According to r2SCAN+rVV10, Cs6Br2Cl3F (C2/m, #12) has a DOS effective mass m_d* of the conduction band of 0.42 m₀, a CB effective density of states at 300 K of 6.7e+18 cm^-3, an energy offset of the second conduction band from the first of 0.43 eV, an effective mass of a hole (m*_h) of 6.1 m₀, a hole DOS mass m_dh of 14 m₀ and a 300 K effective density of valence-band states N_V of 1.3e+21 cm^-3. At the r2SCAN+rVV10 with HSE06 band edges level, a Fe-for-Pt substitution in barium hexachloroplatinate (C2/c, #15) shows a (+/0) defect level above the top of the valence band of 0.62 eV, a (+/0) defect level below the bottom of the conduction band of 2.48 eV, a (0/-) defect level above the top of the valence band of 1.37 eV and a (0/-) defect level below the bottom of the conduction band of 1.73 eV. At the r2SCAN+rVV10 level, AlAg2SbTe4 (I-4, #82) shows a m_n* parallel to the (001) plane of 0.87 m₀ and a conduction-band effective mass along c of 1.1 m₀. At the r2SCAN+rVV10 level, C19H11NO2 (Pc) shows a formation enthalpy of -0.01 eV atom⁻¹. According to r2SCAN+rVV10 with HSE06 band edges, the KMgF3(100) [Pm-3m]/ZrO2(001) [P42/nmc] heterointerface has a valence-band offset (KMgF3 minus ZrO2) of -2.04 eV and a conduction-band offset (KMgF3 minus ZrO2) of 2.07 eV. At the PET-MAD-S 1.6 (machine-learned potential) level, ZnAg2CaF8 (C2/m, #12) shows an atomic volume of 14.3 Å³ per atom. At the r2SCAN level, BiPtCa (Pnma, #62) shows a NN Pt–Bi separation of 2.76 Å and a NN Ca–Pt separation of 3.14 Å. According to r2SCAN, Cu2CoMnTe4 (P-42m, #111) has a density of states within about 0.4 eV of the Fermi energy of 0.504 states/eV per atom and a largest local spin magnetic moment μ_spin of 3.812 μ_B. According to r2SCAN, CrNaP2S7 (C2, #5) has a net magnetization of 0.00 μB/atom. At the r2SCAN level, K3Na(SeO3)2 (P-3m1) shows a m_n* parallel to the (001) plane of 1.2 m₀ and a conduction-band effective mass along c of 1.3 m₀. At the r2SCAN level, CuZr3Sc3Te2 (P-62m, #189) shows a zz component of the Te electric-field-gradient tensor in its principal axis system of -8.07 ×10²¹ V/m² and an EFG asymmetry parameter η at the Te site of 0.00. According to r2SCAN, yavapaiite-type BaGeP2O8 has an energy above the convex hull of 0.0 meV/atom, an atomization energy per atom of 5.51 eV atom⁻¹ and a density of 4.24 g/cc.